{"compound": "AgCo2Zr2", "space_group": "Immm, #71", "method": "r2SCAN meta-GGA", "cell volume V (Z = 2) [Å³]": 163.4, "volume per atom [Å³]": 16.34}